crystal	symmetry	method	result
Al₂BAs₃	I4̄m2	r2SCAN meta-GGA	unit cell volume (Z = 2) 236.5 Å³
Cu₂FeRh₃O₇	R3m	r2SCAN+U	unit cell volume (hexagonal axes) 447.3 Å³; number of formula units Z 3; volume per atom 11.47 Å³